r2SCAN predicts that WFe2Ir in P4/mmm has an absolute local spin moment on Fe including SOC of 2.36 μB. HSE06 gives tetragonal CdHg3Te4 in I-42m, #121 a theoretical direct band gap of 0.278 eV.